Within r2SCAN, monoclinic BaNa2Si2O6 (No. 4) (at T = 300 K) is found to have a median group velocity of heat-carrying phonons along the direction of lowest thermal conductivity of 1.4 km/s and a median heat-carrier lifetime in the least thermally conductive direction of 3.0 ps.

FeTaTe3 (P21/m) (at 600 K) was studied in r2SCAN+rVV10, where its median group velocity of heat-carrying phonons along the direction of lowest thermal conductivity equals 0.91 km/s and its median heat-carrier lifetime in the least thermally conductive direction equals 39 ps.